DFT results

formula, space group, system, functional, result
MgTiN2, Pnma, at 300 K, DFT (r2SCAN), phononic part of the thermal conductivity 21 W/m·K; monoisotopic lattice thermal conductivity 21 W/m·K; lattice thermal conductivity including grain-boundary scattering (100 nm grains) 11 W/m·K; phononic thermal diffusivity 8.3 mm²/s; C_V/V 2.55 MJ/(m³ K); heat-capacity-weighted mean anharmonic linewidth relative to frequency (%) 1.8
ScMgGa4, Immm, -, DFT (r2SCAN), average atomic basin volume of scandium from Bader analysis 12.5 Å3; average atomic basin volume of magnesium from Bader analysis 6.3 Å3; average atomic basin volume of gallium from Bader analysis 21.8 Å3